Simulation summary

ZrTi2Rh4As4 (space group Pm)
functional: r2SCAN
plasma frequency: 1.82 eV
square root of the mean-square Fermi velocity: 1.73 ×10⁵ m/s
resistivity–mean free path product (ρλ): 28.0 ×10⁻¹⁶ Ω m²
lowest plasma frequency ω_p: 1.33 eV
maximum plasma frequency: 2.39 eV
electrical resistivity times electron mean free path (ρ·λ) for transport along the best axis: 17.2 ×10⁻¹⁶ Ω m²

Y3Cu3Zn (space group C2/m)
functional: r2SCAN
plasma frequency: 2.78 eV
square root of the mean-square Fermi velocity: 2.64 ×10⁵ m/s
resistivity–mean free path product (ρλ): 18.5 ×10⁻¹⁶ Ω m²
lowest plasma frequency ω_p: 2.06 eV
maximum plasma frequency: 3.70 eV
electrical resistivity times electron mean free path (ρ·λ) for transport along the best axis: 11.2 ×10⁻¹⁶ Ω m²

TiFeZn (space group I4mm)
functional: r2SCAN
plasma frequency: 3.86 eV
square root of the mean-square Fermi velocity: 3.45 ×10⁵ m/s
resistivity–mean free path product (ρλ): 12.9 ×10⁻¹⁶ Ω m²
lowest plasma frequency ω_p: 2.22 eV
maximum plasma frequency: 4.46 eV
electrical resistivity times electron mean free path (ρ·λ) for transport along the best axis: 9.67 ×10⁻¹⁶ Ω m²

Sr2CaReO6 (space group P21/c)
functional: r2SCAN
plasma frequency: 0.35 eV
square root of the mean-square Fermi velocity: 0.87 ×10⁵ m/s
resistivity–mean free path product (ρλ): 411 ×10⁻¹⁶ Ω m²
lowest plasma frequency ω_p: 0.27 eV
maximum plasma frequency: 0.39 eV
electrical resistivity times electron mean free path (ρ·λ) for transport along the best axis: 323 ×10⁻¹⁶ Ω m²

VFe14Ga (space group Cmmm)
functional: r2SCAN
plasma frequency: 3.86 eV
square root of the mean-square Fermi velocity: 3.93 ×10⁵ m/s
resistivity–mean free path product (ρλ): 15.3 ×10⁻¹⁶ Ω m²
lowest plasma frequency ω_p: 3.66 eV
maximum plasma frequency: 4.09 eV
electrical resistivity times electron mean free path (ρ·λ) for transport along the best axis: 13.0 ×10⁻¹⁶ Ω m²

Ba6Pd2PtAg (space group R3)
functional: r2SCAN
plasma frequency: 2.02 eV
square root of the mean-square Fermi velocity: 3.08 ×10⁵ m/s
resistivity–mean free path product (ρλ): 41.7 ×10⁻¹⁶ Ω m²
lowest plasma frequency ω_p: 1.89 eV
maximum plasma frequency: 2.25 eV
electrical resistivity times electron mean free path (ρ·λ) for transport along the best axis: 36.2 ×10⁻¹⁶ Ω m²

AuSc7S5 (space group Cmcm)
functional: r2SCAN
plasma frequency: 2.94 eV
square root of the mean-square Fermi velocity: 3.40 ×10⁵ m/s
resistivity–mean free path product (ρλ): 20.7 ×10⁻¹⁶ Ω m²
lowest plasma frequency ω_p: 2.05 eV
maximum plasma frequency: 3.72 eV
electrical resistivity times electron mean free path (ρ·λ) for transport along the best axis: 13.7 ×10⁻¹⁶ Ω m²

Sr2Pt3Zn4In (space group P-4m2)
functional: r2SCAN
plasma frequency: 4.54 eV
square root of the mean-square Fermi velocity: 6.58 ×10⁵ m/s
resistivity–mean free path product (ρλ): 16.6 ×10⁻¹⁶ Ω m²
lowest plasma frequency ω_p: 3.37 eV
maximum plasma frequency: 5.02 eV
electrical resistivity times electron mean free path (ρ·λ) for transport along the best axis: 13.5 ×10⁻¹⁶ Ω m²

CaY2Zr3N6 (space group C2/m)
functional: r2SCAN
plasma frequency: 5.02 eV
square root of the mean-square Fermi velocity: 8.07 ×10⁵ m/s
resistivity–mean free path product (ρλ): 16.2 ×10⁻¹⁶ Ω m²
lowest plasma frequency ω_p: 4.88 eV
maximum plasma frequency: 5.14 eV
electrical resistivity times electron mean free path (ρ·λ) for transport along the best axis: 15.2 ×10⁻¹⁶ Ω m²

Zr6In2H (space group Fm-3m)
functional: r2SCAN
plasma frequency: 2.83 eV
square root of the mean-square Fermi velocity: 3.87 ×10⁵ m/s
resistivity–mean free path product (ρλ): 24.5 ×10⁻¹⁶ Ω m²

ScMgNiPt (space group F-43m)
functional: r2SCAN
plasma frequency: 6.37 eV
square root of the mean-square Fermi velocity: 6.36 ×10⁵ m/s
resistivity–mean free path product (ρλ): 8.12 ×10⁻¹⁶ Ω m²

Y2Pt2Si (space group C2/c)
functional: r2SCAN
plasma frequency: 2.50 eV
square root of the mean-square Fermi velocity: 2.94 ×10⁵ m/s
resistivity–mean free path product (ρλ): 25.7 ×10⁻¹⁶ Ω m²
lowest plasma frequency ω_p: 2.06 eV
maximum plasma frequency: 2.80 eV
electrical resistivity times electron mean free path (ρ·λ) for transport along the best axis: 22.0 ×10⁻¹⁶ Ω m²